Computed values

Task: estimate the r²SCAN result for Zr2Cu2GeSi (No. 63).
Answer: cell volume (24 atoms) 383.0 Å³